r²SCAN run on tetragonal Ni₄Pd₃Pt (I4/mmm, no. 139) finished: E_f = -0.01 eV per atom
r²SCAN run on Ag5In4 (P-1) finished: second-order elastic constant C24 = -7.8 GPa, second-order elastic constant C25 = -1.5 GPa, second-order elastic constant C26 = -4.2 GPa, second-order elastic constant C34 = -12.2 GPa, second-order elastic constant C35 = -2.4 GPa, second-order elastic constant C36 = 1.3 GPa
r2SCAN0 run on tetragonal ordered Mg₀.₁₂₅Cd₀.₈₇₅Te (I4̄2m, no. 121) finished: calculated smallest direct gap = 2.546 eV
PBEsol run on Sc9HfAl2 (P4/mmm), neutral Sc-on-Al antisite, 24-atom cell finished: near-Fermi-level density of states (DOS, window half-width ≈ 0.4 eV) = 1.352 states/eV per atom
r²SCAN run on La2Pd5Pt5 (Pmmm) finished: volume = 18.5 Å3/atom
rigid-ion Morse (force field) run on rhombohedral Ba₃NiO₄ (R3̄c, no. 167), uniaxially strained by -1.2% along [112̄0] finished: elastic strain energy = 0.784 meV atom⁻¹, uniaxial normal stress (compression negative) = -1.124 GPa
r2SCAN+rVV10 run on face-centered cubic Al(111) deposited on cubic ScPd₃(111) finished: interfacial work of separation = 3.88 J/m2, shortest distance across the interface = 2.53 Å, work function difference (Al minus ScPd₃) = -0.419 eV
r²SCAN run on SrCaFe2As2F2 (P4mm) finished: nearest-neighbour Ca–F distance = 2.35 Å, nearest-neighbour Fe–As distance = 2.44 Å, nearest-neighbour Sr–F distance = 2.47 Å
r2SCAN+rVV10 run on monoclinic CrTi₂Se₆ (C2/m, no. 12) finished: magnitude of the Ti quadrupole coupling constant = 15.7 MHz, highest ν_NQR(Ti) = 3.36 MHz
r2SCAN+rVV10 with HSE06 band edges run on Cd5SeS4 (R3m), N on Se's site (remark: further charges may be stable) finished: E(0/1−) - E_VBM = 0.56 eV, E_CBM - E(0/1−) = 1.16 eV
r2SCAN+U run on Sr2CoZrO6 (Fm-3m) finished: average QTAIM charge of Sr = 1.63 e, average QTAIM charge of Co = 1.75 e, average QTAIM charge of Zr = 2.58 e, average QTAIM charge of O = -1.26 e
r²SCAN run on tetragonal NaLaCr₂O₈ (I4̄m2, no. 119) finished: average QTAIM charge of Na = 0.91 e, average QTAIM charge of La = 2.28 e, average QTAIM charge of Cr = 2.20 e, average QTAIM charge of O = -0.95 e